Computed values

ordered Ta3W0.5Mo0.5 (I4/mmm, #139) | PET-OMAD-S (machine-learned potential) | unit cell volume: 273.1 Å³ | number of atoms in the cell: 16
GeCO4 (I-4, #82) | r2SCAN | unit cell volume: 131.8 Å³ | number of formula units Z: 2 | volume per atom: 10.99 Å³
LiEuO2 (R-3m, #166) | SevenNet-l3i5 (machine-learned potential) | unit cell volume (hexagonal axes): 199.0 Å³ | number of formula units Z: 3 | volume per atom: 16.58 Å³
hexagonal CsMnF3 (P63/mmc) | r2SCAN+U | unit cell volume: 509.4 Å³ | number of formula units Z: 6 | volume per atom: 16.98 Å³
LaBaAgTeO6 (F-43m, #216) | r2SCAN+D4 | unit cell volume: 578.5 Å³ | number of formula units Z: 4 | volume per atom: 14.46 Å³
GaTa5Hf2 (P4/mmm, #123) | r2SCAN | unit cell volume (Z = 1): 148.6 Å³
LiSbB2O6 (P-31c, #163) | r2SCAN | unit cell volume (20 atoms): 195.4 Å³
InCo3 (P4/nmm, #129) | r2SCAN | unit cell volume: 697.0 Å³ | number of formula units Z: 12 | volume per atom: 14.52 Å³
In2Cu2AgAu (P-6m2, #187) | PET-OMat-S (machine-learned potential) | unit cell volume (6 atoms): 108.0 Å³
CuCa2Se3 (P3m1, #156) | r2SCAN | unit cell volume (Z = 12): 1726 Å³
PdRb2Br3F (Amm2, #38) | r2SCAN+rVV10 | unit cell volume: 418.3 Å³ | number of formula units Z: 2 | volume per atom: 29.88 Å³
AlZnCuSc (F-43m, #216) | HSE06 | unit cell volume (16 atoms): 249.8 Å³ | volume per atom: 15.61 Å³